Crystal; Space group; System; Theory; Median free path of the heat carriers [nm]; Median velocity of the phonons responsible for heat conduction [km/s]; Thermal-conductivity-weighted median phonon lifetime [ps]
Y2MoO6; I41/acd; at 300 kelvin; r²SCAN; 1.9; 2.6; 0.82
NaErCl4; P2/c; at 300 kelvin; r2SCAN+rVV10; 18; 1.6; 10
Al2CTe; I-42d; at 300 K; r²SCAN; 190; 3.3; 53
CdAlSbTe; R3m; at 600 K; r2SCAN+rVV10; 21; 1.9; 11
LaCrOS2; Pnma; at 600 kelvin; r²SCAN; 17; 2.7; 6.0
CaCrO(AsO4); C2/c; at 600 K; r2SCAN+U; 5.9; 3.6; 1.4
ordered Ga0.25Al0.75P; P-43m; at 300 kelvin; r²SCAN; 230; 3.7; 56
Nd2HfS5; Pnma; at 600 kelvin; r²SCAN; 18; 2.4; 6.8